{"formula": "CdI2-type hafnium diselenide", "xc": "PBE+D3(BJ)", "unit-cell volume (Z = 1) [Å³]": 72.54, "volume per atom [Å³]": 24.18}
{"formula": "In3Ga5O12 (indium gallium oxide)", "sg": "Ia-3d, No. 230", "xc": "r2SCAN meta-GGA", "unit cell volume [Å³]": 1776, "number of atoms in the cell": 160}
{"formula": "Mg2SbI", "sg": "P-3m1, No. 164", "xc": "r2SCAN+rVV10", "volume of the conventional unit cell (Z = 2) [Å³]": 237.7}
{"formula": "Al2TeS5", "sg": "R-3m", "xc": "r2SCAN+rVV10", "cell volume V (hexagonal axes) [Å³]": 498.5, "number of formula units Z": 3}
{"formula": "AsAlNP", "sg": "P2221", "xc": "GGA-PBEsol", "unit cell volume (Z = 2) [Å³]": 128.9}
{"formula": "strontium nitride fluoride", "sg": "I4_1/amd, No. 141", "xc": "r2SCAN meta-GGA", "volume of the unit cell [Å³]": 302.9, "number of atoms in the cell": 16, "volume per atom [Å³]": 18.93}
{"formula": "ScYCO", "sg": "C2/m, No. 12", "xc": "GGA-PBEsol", "unit cell volume [Å³]": 242.0, "number of formula units Z": 4}
{"formula": "Sr5Nb3VO15 (strontium niobium vanadium oxide)", "sg": "P3m1, No. 156", "xc": "r2SCAN meta-GGA", "volume of the conventional unit cell [Å³]": 311.6, "number of atoms in the cell": 24}
{"formula": "VCo", "sg": "Pm-3m", "xc": "DFT-LDA", "conventional cell volume [Å³]": 22.60, "number of atoms in the cell": 2, "volume per atom [Å³]": 11.30}
{"formula": "beta-SrBr2", "sg": "Fm-3m", "xc": "r2SCAN meta-GGA", "conventional cell volume (Z = 4) [Å³]": 406.4, "volume per atom [Å³]": 33.87}
{"formula": "Zr-Ir-Al compound ZrIr4Al", "sg": "F-43m, No. 216", "xc": "SevenNet-l3i5 (machine-learned potential)", "unit cell volume (Z = 4) [Å³]": 401.1}
{"formula": "In-Al compound InAl2", "sg": "C2/m, No. 12", "xc": "GGA-PBEsol", "volume of the conventional unit cell [Å³]": 116.5, "number of atoms in the cell": 6, "volume per atom [Å³]": 19.42}
{"formula": "In7GdSe19S", "sg": "P2_1, No. 4", "xc": "r2SCAN meta-GGA", "unit cell volume (56 atoms) [Å³]": 1708}
{"formula": "La-Rh-Ga compound LaRh3Ga2", "sg": "P6/mmm, No. 191", "xc": "HSE06 hybrid DFT", "unit-cell volume (6 atoms) [Å³]": 104.6}
{"formula": "AlIr5V6O24 (aluminum iridium vanadium oxide)", "sg": "Imm2, No. 44", "xc": "HSE06 hybrid DFT", "conventional cell volume (Z = 4) [Å³]": 1737}
{"formula": "Au2In2Sn", "sg": "Cmcm", "xc": "r2SCAN meta-GGA", "conventional cell volume [Å³]": 487.0, "number of formula units Z": 4, "volume per atom [Å³]": 24.35}
{"formula": "AlRh2Si (aluminum rhodium silicide)", "sg": "P4/mmm, No. 123", "xc": "GGA-PBEsol", "cell volume V (4 atoms) [Å³]": 52.09, "volume per atom [Å³]": 13.02}
{"formula": "potassium Kurrol's salt (KPO3)", "sg": "P2_1/c, No. 14", "xc": "r2SCAN meta-GGA", "volume of the unit cell (40 atoms) [Å³]": 647.2}
{"formula": "AlZn2AsS2", "sg": "P3m1, No. 156", "xc": "r2SCAN meta-GGA", "conventional cell volume (Z = 1) [Å³]": 124.4}
{"formula": "PtB5P7O26", "sg": "P2, No. 3", "xc": "r2SCAN meta-GGA", "unit cell volume [Å³]": 442.3, "number of atoms in the cell": 39}
{"formula": "niobium", "sg": "R-3m, No. 166", "xc": "PET-MAD-S 1.6 (machine-learned potential)", "conventional cell volume (hexagonal axes, 3 atoms) [Å³]": 54.66}
{"formula": "FeNbF6", "sg": "Fm-3m", "xc": "r2SCAN meta-GGA", "conventional cell volume (Z = 4) [Å³]": 510.9, "volume per atom [Å³]": 15.96}
{"formula": "NdCu3Ni4O12 (neodymium copper nickel oxide)", "sg": "Immm, No. 71", "xc": "r2SCAN meta-GGA", "unit cell volume (Z = 2) [Å³]": 400.4}
{"formula": "BaLiB9O15", "sg": "R-3c, No. 167", "xc": "r2SCAN0", "volume of the unit cell (hexagonal axes) [Å³]": 1769, "number of atoms in the cell": 156}
{"formula": "hexagonal GaInO3", "xc": "DFT-LDA", "conventional cell volume (10 atoms) [Å³]": 114.1}
{"formula": "Ta-Mo-Rh compound TaMoRh8", "sg": "Cmmm, No. 65", "xc": "GGA-PBEsol", "unit cell volume (Z = 2) [Å³]": 281.0}
{"formula": "copper aluminate", "sg": "Fd-3m, No. 227", "xc": "SCAN", "unit cell volume [Å³]": 524.2, "number of atoms in the cell": 56}
{"formula": "Ti2GeO6", "sg": "C2, No. 5", "xc": "rigid-ion Morse (force field)", "remark": "doubtful", "unit cell volume (Z = 2) [Å³]": 332.5, "volume per atom [Å³]": 18.47}
{"formula": "Na2ReCl6", "sg": "Fm-3m", "xc": "PET-OMat-S (machine-learned potential)", "unit cell volume (Z = 4) [Å³]": 936.3, "volume per atom [Å³]": 26.01}
{"formula": "δ′-NbN", "sg": "P63/mmc", "xc": "SCAN", "conventional cell volume (4 atoms) [Å³]": 42.40}
{"formula": "olivine-type ZnEr2S4", "xc": "r2SCAN meta-GGA", "unit-cell volume [Å³]": 653.2, "number of atoms in the cell": 28}
{"formula": "ScBiTe (scandium bismuth telluride)", "sg": "P4/nmm, No. 129", "xc": "SCAN+rVV10", "unit-cell volume [Å³]": 160.8, "number of atoms in the cell": 6}